Calculated properties

With r2SCAN, we obtain for triclinic Ti4Ca4GeSi3O20 (P1, no. 1) (remark: signs depend on the cell's orientation) a second-harmonic generation coefficient d22 of 2.87 pm/V, a second-harmonic generation coefficient d12 of -0.89 pm/V, a second-harmonic generation coefficient d11 of -0.68 pm/V, a second-harmonic generation coefficient d16 of 0.62 pm/V, a second-harmonic generation coefficient d32 of 0.41 pm/V and a second-harmonic generation coefficient d23 of 0.37 pm/V.

With r2SCAN, we obtain for triclinic AlInZnTeSe3 (P1, no. 1) (remark: signs depend on the cell's orientation) a second-harmonic generation coefficient d14 of 36.8 pm/V, a second-harmonic generation coefficient d32 of 9.72 pm/V, a second-harmonic generation coefficient d11 of 8.13 pm/V, a second-harmonic generation coefficient d13 of 5.79 pm/V, a second-harmonic generation coefficient d31 of -4.68 pm/V and a second-harmonic generation coefficient d22 of 4.31 pm/V.

With r2SCAN, we obtain for half-Heusler CoHfSb (remark: signs depend on the cell's orientation) a second-harmonic generation coefficient d14 of -31.4 pm/V.

Calculations on tetragonal Ti2SrBaN4 (P4mm, no. 99) with r2SCAN (remark: signs depend on the cell's orientation) yield a second-harmonic generation coefficient d33 of 25.6 pm/V and a second-harmonic generation coefficient d31 of 6.30 pm/V.

With r2SCAN, we obtain for Cu4ZrSe4 (I-42m) (remark: signs depend on the cell's orientation) a second-harmonic generation coefficient d14 of -65.2 pm/V.

With r2SCAN, we obtain for monoclinic Ag2Y2Se3S (Cm, no. 8) (remark: signs depend on the cell's orientation) a second-harmonic generation coefficient d33 of 10.4 pm/V, a second-harmonic generation coefficient d11 of -9.38 pm/V, a second-harmonic generation coefficient d13 of 4.77 pm/V, a second-harmonic generation coefficient d31 of 3.86 pm/V, a second-harmonic generation coefficient d12 of -3.06 pm/V and a second-harmonic generation coefficient d32 of -1.79 pm/V.

Calculations on orthorhombic LiH2PO4 (Pna21, no. 33) with r2SCAN (remark: signs depend on the cell's orientation) yield a second-harmonic generation coefficient d33 of -0.29 pm/V, a second-harmonic generation coefficient d31 of -0.26 pm/V and a second-harmonic generation coefficient d32 of -0.20 pm/V.

Calculations on MgHg2CdTe4 (I-42m) with r2SCAN (remark: signs depend on the cell's orientation) yield a second-harmonic generation coefficient d14 of 143 pm/V.

With r2SCAN, we obtain for zinc blende CdTe (F-43m, no. 216) (remark: signs depend on the cell's orientation) a second-harmonic generation coefficient d14 of 69.5 pm/V.

With r2SCAN, we obtain for wurtzite CuI (P63mc, no. 186) (remark: signs depend on the cell's orientation) a second-harmonic generation coefficient d31 of 3.06 pm/V and a second-harmonic generation coefficient d33 of -1.30 pm/V.

With r2SCAN, we obtain for chalcopyrite SnBeAs2 (remark: signs depend on the cell's orientation) a second-harmonic generation coefficient d14 of 45.9 pm/V.

With r2SCAN, we obtain for monoclinic AlSrSiN3 (P21, no. 4) (remark: signs depend on the cell's orientation) a second-harmonic generation coefficient d22 of -4.56 pm/V, a second-harmonic generation coefficient d16 of 1.99 pm/V, a second-harmonic generation coefficient d23 of 1.46 pm/V and a second-harmonic generation coefficient d14 of 0.09 pm/V.

Calculations on rhombohedral InS (R3m, no. 160) with r2SCAN (remark: signs depend on the cell's orientation) yield a second-harmonic generation coefficient d22 of 26.4 pm/V, a second-harmonic generation coefficient d33 of 5.33 pm/V and a second-harmonic generation coefficient d31 of -0.92 pm/V.

Calculations on AgGaGeO4 (I-4) with r2SCAN (remark: signs depend on the cell's orientation) yield a second-harmonic generation coefficient d14 of 1.62 pm/V and a second-harmonic generation coefficient d31 of 0.95 pm/V.

With r2SCAN, we obtain for monoclinic SrTeSe2 (Pm, no. 6) (remark: signs depend on the cell's orientation) a second-harmonic generation coefficient d33 of -533 pm/V, a second-harmonic generation coefficient d32 of -475 pm/V, a second-harmonic generation coefficient d11 of -61.5 pm/V, a second-harmonic generation coefficient d13 of 58.3 pm/V, a second-harmonic generation coefficient d31 of 25.3 pm/V and a second-harmonic generation coefficient d12 of -1.08 pm/V.

With r2SCAN, we obtain for monoclinic AlInCu2Se2S2 (C2, no. 5) (remark: signs depend on the cell's orientation) a second-harmonic generation coefficient d14 of 21.6 pm/V, a second-harmonic generation coefficient d23 of 16.0 pm/V, a second-harmonic generation coefficient d22 of 10.5 pm/V and a second-harmonic generation coefficient d16 of 3.68 pm/V.